crystal	space group	functional	result
ZrNbGe₂Si₂	C2	MACE-MPA-0 (machine-learned potential)	unit cell volume 196.1 Å³; number of atoms in the cell 12
SrCu₂O₂	I4₁/amd	r2SCAN+rVV10	unit cell volume 287.0 Å³; number of atoms in the cell 20
Si₄GeC₃	P-43m	SevenNet-l3i5 (machine-learned potential)	volume of the unit cell 103.0 Å³; number of atoms in the cell 8
CuInSe2	P-4m2	LDA	volume of the unit cell 96.39 Å³; number of atoms in the cell 4
NbCo₆Ge₄Si₂	P-6m2	r²SCAN	volume of the conventional unit cell (13 atoms) 159.3 Å³
SnSi2O6	C2	PET-OMAD-S (machine-learned potential)	conventional cell volume 255.0 Å³; number of atoms in the cell 18
zinc-blende ZnS	-	Stillinger-Weber (force field)	unit-cell volume (Z = 4) 158.0 Å³; volume per atom 19.75 Å³
MoWO₅	Cmmm	PBEsol	unit cell volume 492.7 Å³; number of atoms in the cell 28
Zn3Sb2P4	P21	r2SCAN+rVV10	volume of the conventional unit cell (72 atoms) 1653 Å³
Sc₃As₂Te	P-3m1	r2SCAN+rVV10	unit cell volume 131.2 Å³; number of atoms in the cell 6; volume per atom 21.86 Å³
CsHfW2Si6N12	P-62m	r²SCAN	volume of the conventional unit cell 285.1 Å³; number of atoms in the cell 22; volume per atom 12.96 Å³
La₄Ag₃Au	P4/mmm	PET-OMat-S (machine-learned potential)	volume of the unit cell (Z = 1) 223.4 Å³
BaSrPtZn	R3m	PBEsol	conventional cell volume (hexagonal axes, Z = 3) 405.2 Å³
Al₃NPAs	P3m1	MACE-MPA-0 (machine-learned potential)	volume of the conventional unit cell (6 atoms) 106.5 Å³
Ag₂SnF₆	P-31m	r²SCAN	unit cell volume (9 atoms) 138.2 Å³; volume per atom 15.35 Å³
Ti₂N₂O	Cmc2₁	PBE	volume of the unit cell (Z = 4) 333.9 Å³
rhombohedral Bi	-	SevenNet-0 (machine-learned potential)	unit cell volume (hexagonal axes, 6 atoms) 215.6 Å³
CrWPt₈Pd₂	Fmmm	PBEsol	volume of the conventional unit cell 704.5 Å³; number of atoms in the cell 48
Rb₃CoH₆	Fm-3m	MACE-MPA-0 (machine-learned potential)	volume of the conventional unit cell 601.1 Å³; number of atoms in the cell 40
MnTaNbO6	P21212	r2SCAN+U	unit cell volume 425.5 Å³; number of formula units Z 4; volume per atom 11.82 Å³
LaCoGe	Pnma	r²SCAN	volume of the unit cell 236.0 Å³; number of formula units Z 4; volume per atom 19.67 Å³
PtHg2	P4/mmm	rVV10	unit-cell volume (Z = 1) 71.19 Å³; volume per atom 23.73 Å³
K₂NaIrBr₆	C2/m	PBEsol	cell volume 640.1 Å³; number of formula units Z 2; volume per atom 32.01 Å³
Cs₇AuC₅₈	P2/m	r²SCAN	cell volume V (Z = 1) 950.4 Å³
NbSiC₂	P-4m2	PET-OMAD-S (machine-learned potential)	conventional cell volume (Z = 1) 48.64 Å³
Ti₅Pt₅Ge₃Si₂	R3m	SevenNet-0 (machine-learned potential)	unit cell volume (hexagonal axes) 792.1 Å³; number of formula units Z 3; volume per atom 17.60 Å³
Ti₂CO	R-3m	LDA	cell volume (hexagonal axes) 114.0 Å³; number of formula units Z 3
Cs2Cu2HfSe4	C222	PET-OMat-S (machine-learned potential)	unit cell volume 528.4 Å³; number of atoms in the cell 18
Mg5HgO6	P-3m1	r²SCAN	volume of the conventional unit cell (Z = 1) 121.2 Å³
PdPtGe₂	Pmc2₁	PBE	cell volume 135.4 Å³; number of atoms in the cell 8; volume per atom 16.92 Å³
RbCuSe	P-6m2	PBEsol	conventional cell volume 75.71 Å³; number of formula units Z 1
SnAsTe₃	R3m	r²SCAN	cell volume V (hexagonal axes, 15 atoms) 464.2 Å³; volume per atom 30.95 Å³